DFT results

## ordered In0.25Al0.75P (No. 215)
r²SCAN results
EFG asymmetry parameter η at the P site: 0.00

## TiLiNaN2 (No. 12)
r²SCAN results
formation energy: -1.05 eV atom⁻¹

## CuTiSb (No. 139)
r²SCAN results
mean Bader basin volume V_Bader of Ti: 11.6 Å³
mean Bader basin volume V_Bader of Cu: 13.9 Å³
mean Bader basin volume V_Bader of Sb: 26.2 Å³

## ErGdO2Br2 (No. 99)
r²SCAN+rVV10 results
remark: 4f levels left out
ΔE_hull: 5 meV per atom
density ρ: 7.14 g cm⁻³
net magnetic moment excluding Er 4f moments: 0.00 μB per formula unit

## InRh5Zr2 (No. 55)
r²SCAN results
V_zz at the Zr nucleus: -1.05 ×10²¹ V/m²
EFG asymmetry parameter η at the Zr site: 0.10
Zr quadrupolar coupling constant C_Q (absolute value): 4.49 MHz
highest Zr NQR frequency: 1.34 MHz
V_zz at the In nucleus: 3.05 ×10²¹ V/m²
EFG asymmetry parameter η at the In site: 0.47

## olivine-type SnMg2Se4
G₀W₀@r²SCAN results
calculated difference between the direct and fundamental G0W0 band gaps without excitonic effects: 0.00 eV

## VAuO4 (No. 9)
r²SCAN+rVV10 results
44 component of the elastic stiffness tensor in Voigt notation: 14.4 GPa
55 component of the elastic stiffness tensor in Voigt notation: 13.1 GPa
66 component of the elastic stiffness tensor in Voigt notation: 4.6 GPa
15 component of the elastic stiffness tensor in Voigt notation: -10.7 GPa
25 component of the elastic stiffness tensor in Voigt notation: 1.9 GPa
35 component of the elastic stiffness tensor in Voigt notation: -1.5 GPa

## Mg17PdZn11 (Cm)
r²SCAN results
per-atom electron population of the occupied Pd(4d) states: 9.6
centroid of the occupied Pd 4d PDOS (E_F = 0): -3.47 eV
per-atom electron population of the occupied Zn(3d) states: 10
centroid of the occupied Zn 3d PDOS (E_F = 0): -7.66 eV

## CdAgBr4 (No. 10)
r²SCAN+rVV10 results
ΔE_hull: 31 meV per atom
cohesive energy E_c: 2.39 eV atom⁻¹
density ρ: 5.34 g cm⁻³

## Au2YMg (No. 194)
PET-OMAD-S (machine-learned potential) results
c44: 37.58 GPa
Poisson's ratio (Voigt–Reuss–Hill average): 0.317
longitudinal wave velocity of the polycrystalline aggregate: 3.770 km s⁻¹
shear sound speed (polycrystalline): 1.954 km s⁻¹
θ_D^el: 238.0 K

## C4H8N12O6 (No. 14)
r²SCAN+rVV10 results
ΔE_hull: 501 meV per atom
cohesive energy E_c: 4.26 eV atom⁻¹
density ρ: 1.90 g cm⁻³

## V2NaSbO8 (No. 12)
r²SCAN results
ΔE_hull: 0.0 meV per atom
cohesive energy E_c: 5.19 eV atom⁻¹
density ρ: 3.70 g cm⁻³
formation energy with SOC: -2.215 eV atom⁻¹